DFT results

Q: What does DFT-r2SCAN give for HfZr3N2 in Amm2?
A: The unit cell volume is 191.3 Å³, the number of formula units Z is 2 and the volume per atom is 15.94 Å³.

Q: What does HSE06+D3 give for Ge3As2Se6 in R-3m?
A: The unit cell volume (hexagonal axes) is 704.6 Å³ and the number of atoms in the cell is 33.

Task: estimate the DFT-PBEsol result for Co2RuNb in P4/mmm.
Answer: unit cell volume (Z = 1) 50.02 Å³

Task: estimate the optB86b-vdW result for Tl6SeI4 in P4/mnc.
Answer: unit cell volume 814.7 Å³, number of formula units Z 2 and volume per atom 37.03 Å³